First-principles data

| crystal | space group | method | result |
|---|---|---|---|
| BaAgSb | I4₁md, tetragonal | r²SCAN+rVV10 shifted to the HSE06 gap | refractive index at long wavelengths 3.49; electronic permittivity 12.2; refractive index at 589 nm 5.00; birefringence at long wavelengths 0.363; birefringence at 589 nm 0.133; onset of direct absorption at 1 per μm 1.01 eV |
| rhenium tribromide | R3̄m, rhombohedral | r²SCAN+rVV10 shifted to the HSE06 gap | refractive index at long wavelengths 2.60; electronic permittivity 6.74; refractive index at 589 nm 2.46; birefringence at long wavelengths 0.102; birefringence at 589 nm 0.699; onset of direct absorption at 1 per μm 1.48 eV |
| CsLiAs | C2/m, monoclinic | r²SCAN+rVV10 shifted to the HSE06 gap | refractive index at long wavelengths 2.58; electronic permittivity 6.65; refractive index at 589 nm 3.10; birefringence at long wavelengths 0.268; birefringence at 589 nm 0.333; onset of direct absorption at 1 per μm 1.82 eV |
| Na₂PbI₄ | Cmmm, orthorhombic | r²SCAN+rVV10 shifted to the HSE06 gap | refractive index at long wavelengths 2.13; electronic permittivity 4.55; refractive index at 589 nm 2.25; birefringence at long wavelengths 0.016; birefringence at 589 nm 0.023; Abbe number 13 |
| C₁₀H₁₅N₃O₂ | P2/c, monoclinic | r²SCAN+rVV10 shifted to the HSE06 gap | refractive index at long wavelengths 1.84; electronic permittivity 3.38; refractive index at 589 nm 2.02; birefringence at long wavelengths 0.517; birefringence at 589 nm 0.854; onset of direct absorption at 1 per μm 2.34 eV |
| Ca(AsF₃)(AsF₆)₂ | P2₁2₁2₁, orthorhombic | r²SCAN shifted to the HSE06 gap | refractive index at long wavelengths 1.42; electronic permittivity 2.02; refractive index at 589 nm 1.43; birefringence at long wavelengths 0.010; birefringence at 589 nm 0.010; Abbe number 74 |
| barium calcium tungstate | I4/m, tetragonal | r²SCAN shifted to the HSE06 gap | refractive index at long wavelengths 2.05; electronic permittivity 4.20; refractive index at 589 nm 2.10; birefringence at long wavelengths 0.007; birefringence at 589 nm 0.007; Abbe number 28 |
| CaLa₂GeO₆ | R3̄, rhombohedral | r²SCAN shifted to the HSE06 gap | refractive index at long wavelengths 1.97; electronic permittivity 3.88; refractive index at 589 nm 2.00; birefringence at long wavelengths 0.056; birefringence at 589 nm 0.059; Abbe number 49 |
| C₁₄H₁₁BrN₂O₄ | P1̄, triclinic | r²SCAN+rVV10 shifted to the HSE06 gap | refractive index at long wavelengths 1.90; electronic permittivity 3.62; refractive index at 589 nm 2.03; birefringence at long wavelengths 0.615; birefringence at 589 nm 0.770; onset of direct absorption at 1 per μm 2.60 eV |
| Am(BF₄)₂ | C2/m, monoclinic | r²SCAN shifted to the HSE06 gap | refractive index at long wavelengths 1.50; electronic permittivity 2.25; refractive index at 589 nm 1.52; birefringence at long wavelengths 0.001; birefringence at 589 nm 0.004; Abbe number 38 |
| TaHTe₂ | R3m, rhombohedral | r²SCAN+rVV10 shifted to the HSE06 gap | refractive index at long wavelengths 3.46; electronic permittivity 12.0; refractive index at 589 nm 4.07; birefringence at long wavelengths 0.307; birefringence at 589 nm 0.578; onset of direct absorption at 1 per μm 2.32 eV |
| C₁₄H₈Ag₂N₈ | P1̄, triclinic | r²SCAN+rVV10 shifted to the HSE06 gap | refractive index at long wavelengths 1.91; electronic permittivity 3.66; refractive index at 589 nm 1.98; birefringence at long wavelengths 0.613; birefringence at 589 nm 0.689; Abbe number 18 |
| Rb₂CuAuBr₆ | I4/mmm, tetragonal | r²SCAN+rVV10 shifted to the HSE06 gap | refractive index at long wavelengths 3.48; electronic permittivity 12.1; birefringence at long wavelengths 1.873; birefringence at 589 nm 1.565; onset of direct absorption at 1 per μm 0.77 eV |
| MnMo2O8 | P-1 | r²SCAN+U+rVV10 shifted to the HSE06 gap | refractive index at long wavelengths 2.29; electronic permittivity 5.23; refractive index at 589 nm 2.39; birefringence at long wavelengths 0.278; birefringence at 589 nm 0.325; Abbe number 16 |
| Na₂AgNiBr₆ | P1, triclinic | r²SCAN+U+rVV10 shifted to the HSE06 gap | refractive index at long wavelengths 2.67; electronic permittivity 7.11; refractive index at 589 nm 1.51; birefringence at long wavelengths 0.864; birefringence at 589 nm 0.649; onset of direct absorption at 1 per μm 0.86 eV |
| C₉H₆O | P2₁2₁2₁, orthorhombic | r²SCAN+rVV10 shifted to the HSE06 gap | refractive index at long wavelengths 1.91; electronic permittivity 3.65; refractive index at 589 nm 2.02; birefringence at long wavelengths 0.794; birefringence at 589 nm 0.982; onset of direct absorption at 1 per μm 3.42 eV |